Formula	Space group	System	Method	Remark	Result	lab value
monoclinic Cu₂CdSiSeS₃	Cm	(001) facet, terminated by half a plane of Cu, with 2 S beneath, from the bulk band edges	hybrid DFT (HSE06)	-	surface electron affinity (EA) 3.59 eV	-
orthorhombic Ag₂CdSiS₄	Pmn2₁	(120) facet, Ag-terminated, with S, Cd (out of CdS), S (out of CdS) and S beneath, from the bulk band edges	DFT (r2SCAN)	-	surface electron affinity (EA) 4.04 eV	-
orthorhombic Rb₇Au₅O₂	Immm	(100) facet, Rb₇Au₅O₂-terminated, with Rb₇Au₅O₂ beneath, from the bulk band edges	hybrid DFT (HSE06)	-	surface electron affinity (EA) 2.20 eV	-
LaNb3O9	C2/m	(110) surface, ending in 2 O (out of NbO2) over Nb (out of NbO2) and O, from the bulk band edges	DFT (r2SCAN)	-	surface electron affinity (EA) 6.13 eV	-
Cu₂ZrS₃	-	selenium-for-sulfur substitution (next to 2 Cu and 2 Zr) in a sheet, 1 out of 18	HSE12	-	electron affinity (EA) 4.30 eV	-
orthorhombic CuGaTeS	I2₁2₁2₁	(101) facet, Te-terminated, with Ga beneath, from the bulk band edges	DFT (r2SCAN)	-	surface electron affinity (EA) 4.21 eV	-
monoclinic Ca₂Nb₂O₇	P2₁	(100) facet, O-terminated, with Nb, O and NbO beneath, from the bulk band edges	hybrid DFT (HSE06)	-	surface electron affinity (EA) 2.75 eV	-
Ba2MgAsSb	Cmc21	(100) surface, 9.5 Å film	DFT (r2SCAN)	-	surface electron affinity (EA) 2.55 eV	-
tetragonal Pb₂SSe	P4/nmm	(001) facet, d_slab = 12.3 Å	hybrid DFT (HSE06)	-	surface electron affinity (EA) 3.13 eV	-
ZrTiSnS₆	-	2D sheet	hybrid DFT (HSE06)	-	electron affinity (EA) 5.72 eV	-
triclinic NaP₁₅	P1̄	(11̄1) facet, terminated by 3 P, with 3 P and 3 P beneath, from the bulk band edges	r2SCAN+rVV10	-	surface electron affinity (EA) 4.06 eV	-
orthorhombic KClO₃	Pnma	(011) facet, O-terminated, with K beneath, from the bulk band edges	DFT (r2SCAN)	-	surface electron affinity (EA) 0.79 eV	-
half-Heusler YPdSb	F4̄3m	(100) facet, YSb-terminated, with Pd beneath, from the bulk band edges	DFT (r2SCAN)	-	surface electron affinity (EA) 3.08 eV	-
orthorhombic Hg(NO₃)I	Pnma	(013) facet, terminated by half a plane of I, with half a plane of O, half a plane of O, half a plane of N, half a plane of O, half a plane of Hg, half a plane of Hg, half a plane of O, half a plane of N, half a plane of O, half a plane of O, half a plane of I and I beneath, from the bulk band edges	hybrid DFT (HSE06)	-	surface electron affinity (EA) 4.14 eV	-
monoclinic CsNH₂SO₃	P2₁/c	(102̄) facet, terminated by half a plane of H, with N, half a plane of H and O beneath, from the bulk band edges	DFT (r2SCAN)	-	surface electron affinity (EA) -0.03 eV	-
triclinic ZnAl₂Se₃S	P1	(001) facet, terminated by half a plane of Al, with Se beneath, from the bulk band edges	DFT (r2SCAN)	-	surface electron affinity (EA) 4.66 eV	-
rhombohedral CaZrO₃	R3c	(112̄0) facet, d_slab = 11.3 Å	MS1	-	surface electron affinity (EA) 1.71 eV	-
W4SnS10	Cm	sheet, 2 layers	GAM	doubtful	surface electron affinity (EA) 5.31 eV	-
orthorhombic Rb₃AsO₄	Pnma	(011) facet, Rb-terminated, with RbO beneath, from the bulk band edges	hybrid DFT (HSE06)	-	surface electron affinity (EA) 0.13 eV	-
hexagonal CaZnGe	P6₃/mmc	(112̄0) facet, d_slab = 4.2 Å	hybrid DFT (HSE06)	-	surface electron affinity (EA) 3.04 eV	-
orthorhombic Ca₃In₂As₄	Pnnm	(010) facet, Ca-terminated, with As beneath, from the bulk band edges	hybrid DFT (HSE06)	-	surface electron affinity (EA) 2.37 eV	-
rhombohedral Bi₂(SO₄)₃	R3̄	(0001) facet, BiO₃-terminated, with S₃O₃ beneath, from the bulk band edges	DFT (r2SCAN)	-	surface electron affinity (EA) 2.77 eV	-
rhombohedral BaNi₂(PO₄)₂	R3̄	(011̄5) facet, O-terminated, with O beneath, from the bulk band edges	hybrid DFT (HSE06)	-	surface electron affinity (EA) 2.89 eV	-
Bi2SnTe4	R-3m	(10-17) surface, ending in Te over Bi2SnTe2, from the bulk band edges	hybrid DFT (HSE06)	-	surface electron affinity (EA) 3.99 eV	-
CoC4N2H8O4	C2/m	sheet, 2 layers	HSE06+D3	-	surface electron affinity (EA) 2.51 eV	-
Ca3(PO4)2	R-3m	(01-12) surface, ending in O over Ca, O and P, from the bulk band edges	hybrid DFT (HSE06)	-	surface electron affinity (EA) 0.39 eV	-
rhombohedral CdZr₄(PO₄)₆	R3̄	(101̄1) facet, O-terminated, with O, P, O, O and Zr beneath, from the bulk band edges	DFT (r2SCAN)	-	surface electron affinity (EA) 4.34 eV	-
α-SnS	Pnma	(101) facet, Sn-terminated, with Sn and S beneath, from the bulk band edges	r2SCAN+rVV10	-	surface electron affinity (EA) 3.78 eV	SnS (Pnma): surface electron affinity = 3.65 eV (single crystal, 300 K, XPS and IPES)
orthorhombic Sr₃Co₂O₅Cl₂	Imm2	(110) facet, Cl-terminated, with Sr beneath, from the bulk band edges	r2SCAN+U	-	surface electron affinity (EA) 3.47 eV	-
HgZn2Se3	Cc	(33-1) surface, ending in HgZn2Se2 over Se, from the bulk band edges	r2SCAN+rVV10	-	surface electron affinity (EA) 4.89 eV	-
Ba3NiSb2O9	P63/mmc	(10-10) surface, ending in half a plane of Ba2Ni2 over O, from the bulk band edges	hybrid DFT (HSE06)	-	surface electron affinity (EA) 1.31 eV	-
tetragonal CsSH	I4/m	(110) facet, terminated by half a plane of Cs₂S₂, with H beneath, from the bulk band edges	hybrid DFT (HSE06)	-	surface electron affinity (EA) 0.62 eV	-